Calculated properties

At the r2SCAN level, TiNi2Ga on GaN(000-1) shows an interface energy of 0.84 J/m^2.

According to derived from HSE06, and from the Bethe-Salpeter equation (on r2SCAN's bands, from G0W0's gap), with any spin-orbit correction, BaYInWO6 in R3m has a lowest bright exciton energy (incl. any SOC shift) of 2.91 eV.

According to r2SCAN+U, LiCrGe2O6 in P21/c has an EFG tensor eigenvalue V_zz for Li of 0.06 ×10²¹ V/m², an asymmetry parameter of the electric field gradient at Li of 0.90, a magnitude of e²qQ/h at the Li site of 0.058 MHz, a Li NQR frequency ν_NQR (highest line) of 0.032 MHz, an EFG tensor eigenvalue V_zz for Cr of 1.48 ×10²¹ V/m² and an asymmetry parameter of the electric field gradient at Cr of 0.50.

At the vdW-DF3-opt1 level, TiMo2Ga9 in Fmmm shows a density of states N(E) averaged over approximately E_F ± 0.4 eV of 0.423 states/eV per atom.

At the TPSS level, CdGa7 in Fm-3m shows a density of states N(E) averaged over approximately E_F ± 0.2 eV of 0.294 states/eV per atom.

At the r2SCAN+DMFT at 600 K with a fixed double counting level, SmCo4B4 in P42/n (remark: 4f levels left out) shows a percentage of magnetic-ion-derived states at the poorer edge of the DMFT gap E_g, reported as 0 if E_g is zero or set by a wide band of 0.00 %.

At the PBEsol level, LaCoNiAs2 in I-4m2 shows a frequency of the lowest Γ-point optical mode (negative values denote imaginary frequencies) of 35.82 1/cm.

At the r2SCAN level, Sc2Pt2GaAl3 in Cm shows a formation energy from the elements of -1.03 eV per atom.

According to r2SCAN+rVV10, VAg2As2 in C2/m has a ρ_calc of 8.43 g/cm^3, a formation energy ΔE_cp relative to the most competing phases of 34 meV atom⁻¹, a cohesive energy (E_coh) of 3.72 eV per atom and a N(E_F) of 0.19 per eV per atom.

At the r2SCAN level, Sr2CaPt in Pnma shows an EFG tensor eigenvalue V_zz for Sr of 3.58 ×10²¹ V/m², an asymmetry parameter of the electric field gradient at Sr of 0.65, a magnitude of e²qQ/h at the Sr site of 26.4 MHz, a Sr NQR frequency ν_NQR (highest line) of 4.25 MHz, an EFG tensor eigenvalue V_zz for Ca of -3.66 ×10²¹ V/m² and an asymmetry parameter of the electric field gradient at Ca of 0.27.

At the r2SCAN level, KCu2TaS4 in Ama2 shows an EFG tensor eigenvalue V_zz for K of -0.59 ×10²¹ V/m², an asymmetry parameter of the electric field gradient at K of 0.06, a magnitude of e²qQ/h at the K site of 0.863 MHz, a K NQR frequency ν_NQR (highest line) of 0.432 MHz, an EFG tensor eigenvalue V_zz for Ta of -10.9 ×10²¹ V/m² and an asymmetry parameter of the electric field gradient at Ta of 0.15.

According to HSE06+SOC, holes in ZrSn2O6 in P-31m has a thermopower at 300 K for a doping level of 1e+18 cm⁻³ of 722 μV/K, a thermopower at 300 K for a doping level of 1e+19 cm⁻³ of 524 μV/K, a thermopower at 300 K for a doping level of 1e+20 cm⁻³ of 328 μV/K and a thermopower at 300 K for a doping level of 1e+21 cm⁻³ of 156 μV/K.